{"formula": "NaFe₂O₃", "sg": "No. 164", "xc": "DFT-PBEsol", "remark": "not the ground state", "net moment [μB per formula unit]": 9.02}
{"formula": "TaRu₂Fe", "sg": "No. 225", "xc": "DFT-PBEsol", "net moment [μB per formula unit]": 4.54}
{"formula": "La₃GeC", "sg": "No. 123", "xc": "DFT-r2SCAN", "net moment [μB per formula unit]": 1.01}
{"formula": "TiMn₂B₆", "sg": "No. 166", "xc": "DFT-PBE", "remark": "another spin order may be lower", "net moment [μB per formula unit]": 4.05}
{"formula": "CsOs₂B₂", "sg": "No. 139", "xc": "DFT-r2SCAN", "net moment [μB per formula unit]": 0.00}
{"formula": "Ge₃MoN₃", "sg": "No. 189", "xc": "DFT-r2SCAN", "net moment [μB per formula unit]": 0.00}
{"formula": "Lu₂ZnO₄", "sg": "No. 227", "xc": "DFT-r2SCAN", "net moment [μB per formula unit]": 0.00}
{"formula": "TaVS₂", "sg": "No. 166", "xc": "DFT-PBEsol", "remark": "doubtful", "net moment [μB per formula unit]": 0.42}
{"formula": "Ag2GaFeTe4", "sg": "I-4", "xc": "DFT (LDA)", "remark": "another spin order may be lower", "net moment [μB per formula unit]": 3.27}
{"formula": "LaTh₃S₄", "sg": "No. 12", "xc": "DFT-r2SCAN", "net moment [μB per formula unit]": 0.00}
{"formula": "CdCuF₄", "sg": "No. 123", "xc": "DFT (LDA)", "remark": "not the ground state", "net moment [μB per formula unit]": 0.00}
{"formula": "VFe₂Sn", "sg": "No. 225", "xc": "DFT-r2SCAN", "remark": "not the ground state; doubtful", "net moment [μB per formula unit]": 3.19}
{"formula": "Fe₂Pt₃Al", "sg": "No. 10", "xc": "DFT-r2SCAN", "net moment [μB per formula unit]": 0.00}
{"formula": "KLi2YI6", "sg": "R3", "xc": "r2SCAN+rVV10", "net moment [μB per formula unit]": 0.00}
{"formula": "AlRhCo₂", "sg": "No. 166", "xc": "RPBE", "remark": "another spin order may be lower", "net moment [μB per formula unit]": 2.72}
{"formula": "CuMgVO₄", "sg": "No. 63", "xc": "DFT-r2SCAN", "net moment [μB per formula unit]": 0.00}